DFT results

Formula & Symmetry & Case & Functional & Median mean free path Λ of thermal energy carriers [nm] & Median speed of heat-carrying phonons [km/s] & Median relaxation time of heat-carrying phonons [ps] \\
\hline
ferric selenite & P6_3/m & calculated at 300 K & r2SCAN+U & 34 & 2.3 & 12 \\